PBEsol, harmonic run on cubic ReO3 [Pm-3m] finished: ratio of upper to lower edge frequency of the lowest phonon band gap (PBEsol, 1 if no gap) = 1.32, PBEsol zero-point energy = 78.0 meV per atom, vibrational entropy at 298 K (PBEsol) = 65.2 J/(mol K), vibrational heat capacity at 298 K from PBEsol harmonic phonon calculations = 70.8 J/(mol K) [measured: standard entropy = 69.3 J/(mol K) (298 K), heat capacity = 74.4 J/(mol K) (298 K)]
PBEsol, harmonic run on MoGeSi [P4/nmm] finished: ratio of upper to lower edge frequency of the lowest phonon band gap (PBEsol, 1 if no gap) = 1, PBEsol zero-point energy = 48.0 meV per atom, vibrational entropy at 298 K (PBEsol) = 70.2 J/(mol K)
PBEsol, harmonic run on Ac3NS3 [#161] finished: ratio of upper to lower edge frequency of the lowest phonon band gap (PBEsol, 1 if no gap) = 1.06, PBEsol zero-point energy = 33.8 meV per atom, vibrational entropy at 298 K (PBEsol) = 243.6 J/(mol K), vibrational heat capacity at 298 K from PBEsol harmonic phonon calculations = 160.3 J/(mol K)
PBEsol, harmonic run on Zr-Ta-V compound Zr3Ta5V16 [#215] finished: ratio of upper to lower edge frequency of the lowest phonon band gap (PBEsol, 1 if no gap) = 1, PBEsol zero-point energy = 32.8 meV per atom, vibrational entropy at 298 K (PBEsol) = 766 J/(mol K)
PBEsol, harmonic run on ThB4 (thorium tetraboride) [#127] finished: ratio of upper to lower edge frequency of the lowest phonon band gap (PBEsol, 1 if no gap) = 1.98, PBEsol zero-point energy = 97.9 meV per atom, vibrational entropy at 298 K (PBEsol) = 66.0 J/(mol K), vibrational heat capacity at 298 K from PBEsol harmonic phonon calculations = 75.0 J/(mol K)
PBEsol, harmonic run on rock-salt thorium monoselenide (ThSe), at: X finished: ratio of upper to lower edge frequency of the lowest phonon band gap (PBEsol, 1 if no gap) = 1.93, PBEsol zero-point energy = 24.6 meV per atom, vibrational entropy at 298 K (PBEsol) = 81.0 J/(mol K), lowest phonon frequency at the X point (PBEsol, negative values indicate imaginary frequencies) = 27 cm⁻¹
PBEsol, harmonic run on UPS [#129] finished: ratio of upper to lower edge frequency of the lowest phonon band gap (PBEsol, 1 if no gap) = 1.19, PBEsol zero-point energy = 37.8 meV per atom, vibrational entropy at 298 K (PBEsol) = 90.3 J/(mol K), vibrational heat capacity at 298 K from PBEsol harmonic phonon calculations = 68.1 J/(mol K)
PBEsol, harmonic run on lithium ruthenium antimonide (LiRu2Sb) [#225], element: Sb finished: ratio of upper to lower edge frequency of the lowest phonon band gap (PBEsol, 1 if no gap) = 1.8, PBEsol zero-point energy = 41.8 meV per atom, vibrational entropy at 298 K (PBEsol) = 114.0 J/(mol K), vibrational heat capacity at 298 K from PBEsol harmonic phonon calculations = 88.8 J/(mol K), mean vibration frequency ⟨ω⟩ of antimony atoms with the PBEsol functional = 167 cm⁻¹, single-axis r.m.s. vibration amplitude of antimony at 298 K calculated with the PBEsol functional = 0.069 Å